DFT results

Crystal; Space group; Functional; Result
LiNbRuGe; F-43m; LDA; unit cell volume (Z = 4) 216.4 Å³
iridarsenite (IrAs2); -; SevenNet-0 (machine-learned potential); "volume of the unit cell 216.7 Å³; number of atoms in the cell 12; volume per atom 18.05 Å³"
Ge9As2Te9; Cm; PBEsol; "unit cell volume (Z = 2) 1024 Å³; volume per atom 25.61 Å³"
IrNiCuAl3; P4mm; PBEsol; "volume of the conventional unit cell (6 atoms) 76.01 Å³; volume per atom 12.67 Å³"
Nb2CrB2; P4/mbm; r²SCAN; cell volume (Z = 2) 114.2 Å³
HfCuGe; P-6m2; HSE06; volume of the conventional unit cell (Z = 1) 47.90 Å³
GaSbBN3; P3m1; PET-OMAD-S (machine-learned potential); "unit cell volume 65.42 Å³; number of formula units Z 1"
VS2; P-3m1; r2SCAN+rVV10; "cell volume 51.30 Å³; number of formula units Z 1"
Co2Al5; C2/m; MACE-MPA-0 (machine-learned potential); "conventional cell volume 184.2 Å³; number of formula units Z 2"
Zr6Pb3C4; P-6m2; PBEsol; "unit cell volume 226.8 Å³; number of formula units Z 1; volume per atom 17.45 Å³"
TeSe5; P1; LDA; "unit cell volume (6 atoms) 144.6 Å³; volume per atom 24.11 Å³"
Al; Fm-3m; MEAM (force field); "volume of the unit cell 66.17 Å³; number of atoms in the cell 4"
CsZn4As3; P4/mmm; LDA; conventional cell volume (8 atoms) 173.6 Å³
CrMoO4; Cmmm; PBE+U; "unit-cell volume 130.6 Å³; number of formula units Z 2; volume per atom 10.88 Å³"
Li2PbF6; P-31m; r2SCAN+rVV10; "conventional cell volume 99.45 Å³; number of formula units Z 1"
Al4PAs3; Amm2; PBE; "unit-cell volume 365.4 Å³; number of formula units Z 2"